DFT results

Formula  Space group  Method  Result
ordered W₀.₅Mo₀.₅Pd₂  P4/mmm  DFT (r2SCAN)  density of states at the Fermi level with spin-orbit coupling 0.77 per eV per atom
V₄WAl  Cmmm  DFT (r2SCAN)  density of states at the Fermi level with spin-orbit coupling 0.91 per eV per atom; cohesive energy including spin-orbit coupling 5.07 eV atom⁻¹
Au₈SnSb₂  P1̄  DFT (r2SCAN)  density of states at the Fermi level with spin-orbit coupling 0.37 per eV per atom
Sc₅Co₂Au  I4/mcm  DFT (r2SCAN)  density of states at the Fermi level with spin-orbit coupling 0.64 per eV per atom
TaNb3C4  Cmmm  DFT (r2SCAN)  density of states at the Fermi level with spin-orbit coupling 0.33 per eV per atom; cohesive energy including spin-orbit coupling 7.78 eV atom⁻¹
Ba₅Au₃  P6₃/mcm  DFT (r2SCAN)  density of states at the Fermi level with spin-orbit coupling 0.78 per eV per atom
Ca₇Tl₂PbN₂  Cmmm  DFT (r2SCAN)  density of states at the Fermi level with spin-orbit coupling 0.38 per eV per atom
SrIrPdGaSn  P4/nmm  DFT (r2SCAN)  density of states at the Fermi level with spin-orbit coupling 0.49 per eV per atom
Hf₃Ti₂Bi₄  C2/m  DFT (r2SCAN)  density of states at the Fermi level with spin-orbit coupling 0.61 per eV per atom
HfSnBi  P4/nmm  r2SCAN+rVV10  density of states at the Fermi level with spin-orbit coupling 0.30 per eV per atom
La₂MgPt₃Ga₄  P4̄m2  DFT (r2SCAN)  density of states at the Fermi level with spin-orbit coupling 0.53 per eV per atom
ordered Ta₀.₂Nb₀.₈C  Immm  DFT (r2SCAN)  density of states at the Fermi level with spin-orbit coupling 0.35 per eV per atom; cohesive energy including spin-orbit coupling 7.75 eV atom⁻¹
Mn₂Pt₃Cu  Pmmm  DFT (r2SCAN)  density of states at the Fermi level with spin-orbit coupling 0.36 per eV per atom; cohesive energy including spin-orbit coupling 4.86 eV atom⁻¹
Mg₂TlIn  R3̄m  DFT (r2SCAN)  density of states at the Fermi level with spin-orbit coupling 0.35 per eV per atom
YMg₉Au₃  C2/m  DFT (r2SCAN)  density of states at the Fermi level with spin-orbit coupling 0.47 per eV per atom
TiAuIn  P6₃/mmc  DFT (r2SCAN)  density of states at the Fermi level with spin-orbit coupling 0.42 per eV per atom
LaPtAl₆  P4/mmm  DFT (r2SCAN)  density of states at the Fermi level with spin-orbit coupling 0.21 per eV per atom; cohesive energy including spin-orbit coupling 4.47 eV atom⁻¹
Sr2PtCu2  Immm  DFT (r2SCAN)  density of states at the Fermi level with spin-orbit coupling 0.49 per eV per atom
TaPt₁₄Cu  P4/mmm  DFT (r2SCAN)  density of states at the Fermi level with spin-orbit coupling 1.03 per eV per atom; cohesive energy including spin-orbit coupling 5.45 eV atom⁻¹
Sc₄Ir₂CuZn  R3̄m  DFT (r2SCAN)  density of states at the Fermi level with spin-orbit coupling 0.62 per eV per atom; cohesive energy including spin-orbit coupling 5.03 eV atom⁻¹
KPu₄Cl₁₂  Im3̄  r2SCAN+rVV10  density of states at the Fermi level with spin-orbit coupling 0.57 per eV per atom
TiTaNbMo  Imm2  DFT (r2SCAN)  density of states at the Fermi level with spin-orbit coupling 1.03 per eV per atom
CoIr₃Si₂  Pmc2₁  DFT (r2SCAN)  density of states at the Fermi level with spin-orbit coupling 0.58 per eV per atom; cohesive energy including spin-orbit coupling 5.95 eV atom⁻¹
Sc₂MgCu₂Au₂Al  P4̄m2  DFT (r2SCAN)  density of states at the Fermi level with spin-orbit coupling 0.48 per eV per atom
Pt₂PdGe  Fmmm  DFT (r2SCAN)  density of states at the Fermi level with spin-orbit coupling 0.13 per eV per atom
ScZrSb  I4/mmm  DFT (r2SCAN)  density of states at the Fermi level with spin-orbit coupling 1.08 per eV per atom
NiPt₁₂Zn₃  P4/mmm  DFT (r2SCAN)  density of states at the Fermi level with spin-orbit coupling 0.93 per eV per atom; cohesive energy including spin-orbit coupling 4.70 eV atom⁻¹
HfZr2C2  C2/c  DFT (r2SCAN)  density of states at the Fermi level with spin-orbit coupling 0.45 per eV per atom; cohesive energy including spin-orbit coupling 7.33 eV atom⁻¹
Rb₂Au₂PuSe₄  C2/m  r2SCAN+rVV10  density of states at the Fermi level with spin-orbit coupling 0.38 per eV per atom
Y₄GaTe₂Se  P2/m  r2SCAN+rVV10  density of states at the Fermi level with spin-orbit coupling 0.35 per eV per atom
Hf₆WBi₂  P6̄2m  DFT (r2SCAN)  density of states at the Fermi level with spin-orbit coupling 0.59 per eV per atom
Y2IrCuC  P4/mmm  DFT (r2SCAN)  density of states at the Fermi level with spin-orbit coupling 0.30 per eV per atom; cohesive energy including spin-orbit coupling 5.74 eV atom⁻¹